Computed values

[r2SCAN meta-GGA] monoclinic CsEu(NH₂)₃ [C2/c]: energy above hull (E_hull) = 0.0 meV/atom, energy of cohesion = 3.40 eV/atom, N(EF) = 0.18 per eV per atom, bare electronic specific heat coefficient γ = 4.6 mJ/(mol K²), density = 3.64 g/cc; vs measured: density 3.68 g/cm³ (distorted perovskite, single crystal, direct density measurement)
[r2SCAN meta-GGA] monoclinic Co-Zn compound Co₅Zn [C2/m]: energy above hull (E_hull) = 48 meV/atom, energy of cohesion = 4.15 eV/atom, N(EF) = 0.60 per eV per atom, bare electronic specific heat coefficient γ = 8.52 mJ/(mol K²), density = 8.90 g/cc
[r2SCAN meta-GGA] rhombohedral Hf-V-Cr compound Hf₂V₃Cr [R-3m]: energy above hull (E_hull) = 10 meV/atom, energy of cohesion = 5.03 eV/atom, N(EF) = 1.38 per eV per atom, bare electronic specific heat coefficient γ = 19.50 mJ/(mol K²), density = 9.46 g/cc, spin-orbit-corrected formation energy per atom = 0.004 eV/atom
[r2SCAN meta-GGA] monoclinic yttrium silver sulfide (Y₆AgS₅) [C2/m]: energy above hull (E_hull) = 19 meV/atom, energy of cohesion = 5.45 eV/atom, N(EF) = 0.39 per eV per atom, bare electronic specific heat coefficient γ = 11.0 mJ/(mol K²), density = 5.07 g/cc
[r2SCAN meta-GGA] Sc8CuTe3 [Pm]: energy above hull (E_hull) = 10 meV/atom, energy of cohesion = 4.31 eV/atom, N(EF) = 0.84 per eV per atom, bare electronic specific heat coefficient γ = 23.8 mJ/(mol K²), density = 4.83 g/cc, spin-orbit-corrected formation energy per atom = -0.731 eV/atom
[r2SCAN+rVV10] orthorhombic copper gallium telluride (Cu₃GaTe₄) [Pmn2₁]: energy above hull (E_hull) = 18 meV/atom, energy of cohesion = 3.36 eV/atom, N(EF) = 0.55 per eV per atom, bare electronic specific heat coefficient γ = 10.32 mJ/(mol K²), density = 6.25 g/cc, spin-orbit-corrected formation energy per atom = -0.176 eV/atom
[r2SCAN meta-GGA] orthorhombic calcium gallium silicide (Ca₄Ga₃Si) [Pmm2]: energy above hull (E_hull) = 9 meV/atom, energy of cohesion = 3.25 eV/atom, N(EF) = 0.54 per eV per atom, bare electronic specific heat coefficient γ = 10.16 mJ/(mol K²), density = 3.21 g/cc
[r2SCAN meta-GGA] rhombohedral Sr-Pt-Au compound Sr₃Pt₈Au [R3m]: energy above hull (E_hull) = 34 meV/atom, energy of cohesion = 5.26 eV/atom, N(EF) = 0.65 per eV per atom, bare electronic specific heat coefficient γ = 18.5 mJ/(mol K²), density = 14.59 g/cc, spin-orbit-corrected formation energy per atom = -0.708 eV/atom
[r2SCAN meta-GGA] orthorhombic Li-Rh-Zn compound LiRh₂Zn₃ [Cmmm]: energy above hull (E_hull) = 13 meV/atom, energy of cohesion = 3.27 eV/atom, N(EF) = 0.25 per eV per atom, bare electronic specific heat coefficient γ = 3.54 mJ/(mol K²), density = 8.45 g/cc
[r2SCAN meta-GGA] orthorhombic Mg-Ag-Sn compound Mg₂Ag₃Sn₂ [Immm]: energy above hull (E_hull) = 85 meV/atom, energy of cohesion = 2.70 eV/atom, N(EF) = 0.31 per eV per atom, bare electronic specific heat coefficient γ = 5.04 mJ/(mol K²), density = 6.81 g/cc, spin-orbit-corrected formation energy per atom = -0.051 eV/atom
[r2SCAN meta-GGA] cubic Y-Sc-Pd-Ag compound YScPdAg [F-43m]: energy above hull (E_hull) = 57 meV/atom, energy of cohesion = 4.34 eV/atom, N(EF) = 0.71 per eV per atom, bare electronic specific heat coefficient γ = 6.68 mJ/(mol K²), density = 6.96 g/cc
[r2SCAN meta-GGA] rhombohedral LaYSeS [R3m]: energy above hull (E_hull) = 6 meV/atom, energy of cohesion = 5.64 eV/atom, N(EF) = 0.40 per eV per atom, bare electronic specific heat coefficient γ = 3.76 mJ/(mol K²), density = 5.70 g/cc
[r2SCAN meta-GGA] orthorhombic La-Rh-Pt compound LaRhPt [Imma]: energy above hull (E_hull) = 0.0 meV/atom, energy of cohesion = 5.99 eV/atom, N(EF) = 0.65 per eV per atom, bare electronic specific heat coefficient γ = 4.62 mJ/(mol K²), density = 12.55 g/cc, spin-orbit-corrected formation energy per atom = -0.966 eV/atom
[r2SCAN meta-GGA] β′-MgAg: energy above hull (E_hull) = 0.0 meV/atom, energy of cohesion = 2.50 eV/atom, N(EF) = 0.27 per eV per atom, bare electronic specific heat coefficient γ = 1.28 mJ/(mol K²), density = 6.09 g/cc; vs measured: density 6.033 g/cm³ (beta', single crystal, 300 K)
[r2SCAN meta-GGA] orthorhombic Pd-In-Bi compound Pd₂InBi [Pbcm]: energy above hull (E_hull) = 51 meV/atom, energy of cohesion = 3.62 eV/atom, N(EF) = 0.39 per eV per atom, bare electronic specific heat coefficient γ = 3.68 mJ/(mol K²), density = 10.46 g/cc, spin-orbit-corrected formation energy per atom = -0.364 eV/atom
[r2SCAN meta-GGA] tetragonal silver gold antimonide (Ag₄Au₄Sb) [I4/mmm]: energy above hull (E_hull) = 62 meV/atom, energy of cohesion = 3.09 eV/atom, N(EF) = 0.29 per eV per atom, bare electronic specific heat coefficient γ = 6.21 mJ/(mol K²), density = 13.57 g/cc, spin-orbit-corrected formation energy per atom = -0.006 eV/atom